* zinc-blende cobalt mononitride, ε_biax = +1% in the (110) plane: r²SCAN ρ_calc 6.404 g/cm3, nearest-neighbor distance averaged over all atoms 1.825 Å, min. N–1NN distance 1.825 Å, longest N bond length in the first coordination shell 1.838 Å, out-of-plane strain ε⊥ for the (110) orientation -1.298 %
* WVN3 in No. 29: r²SCAN+rVV10 ρ_calc 9.01 g/cm3, E_compound − E_competing phases 124 meV atom⁻¹, cohesive energy 6.31 eV atom⁻¹
* non-crystalline 75.8ZrO2–20.5Ta2O5–3.7Nb2O5 (mol%): r²SCAN+rVV10 (remark: a learned potential made the glass) density d 6.31 g/cm3
* non-crystalline 83.7ZnO–16.3In2O3 (mol%): r²SCAN+rVV10 (remark: a learned potential made the glass) volumetric mass density 6.027 g/cm3, E-modulus 99.724 GPa, average cation coordination 4.514, mean bond length 2.041 Å, per-atom formation energy -1.607 eV atom⁻¹